Formula, Space group, Theory, Result
Hf₃TiBi₂As₂, "P3m1, No. 156", DFT-PBEsol, unit cell volume 169.9 Å³; number of atoms in the cell 8
MgPbZr₂S₆, "Pmm2, No. 25", PET-OMAD-S (machine-learned potential), unit cell volume (10 atoms) 271.7 Å³; volume per atom 27.17 Å³
Pr₃HfSb₅, "P6₃/mcm, No. 193", DFT (r2SCAN), unit cell volume (18 atoms) 504.9 Å³
α-Ga2O3, R-3c, PET-OMAD-S (machine-learned potential), unit cell volume (hexagonal axes) 291.7 Å³; number of formula units Z 6